First-principles data

[r²SCAN] Sc-Mg-Ag-Al compound Sc₄MgAgAl₂ in R3̄m: E_above_hull = 6 meV per atom, cohesive energy (E_coh) = 3.82 eV per atom, total density of states (TDOS) at E_F = 0.73 per eV per atom, band-structure Sommerfeld coefficient γ_band = 13.68 mJ/(mol K²), crystal density = 3.73 g/cm3
[r²SCAN] palladium selenide (Pd₃Se₄) in Fd3̄m: E_above_hull = 36 meV per atom, cohesive energy (E_coh) = 3.53 eV per atom, total density of states (TDOS) at E_F = 0.46 per eV per atom, band-structure Sommerfeld coefficient γ_band = 7.56 mJ/(mol K²), crystal density = 7.19 g/cm3
[r²SCAN] Ca-Au-Zn-Ga compound Ca₂Au₄Zn₃Ga in P4̄m2: E_above_hull = 28 meV per atom, cohesive energy (E_coh) = 3.05 eV per atom, total density of states (TDOS) at E_F = 0.38 per eV per atom, band-structure Sommerfeld coefficient γ_band = 8.9 mJ/(mol K²), crystal density = 9.34 g/cm3, ΔH_f (incl. SOC) = -0.554 eV per atom
[r²SCAN] Y2Ir4GaSn3 in P-4m2: E_above_hull = 104 meV per atom, cohesive energy (E_coh) = 5.54 eV per atom, total density of states (TDOS) at E_F = 0.62 per eV per atom, band-structure Sommerfeld coefficient γ_band = 14.7 mJ/(mol K²), crystal density = 11.25 g/cm3, ΔH_f (incl. SOC) = -0.593 eV per atom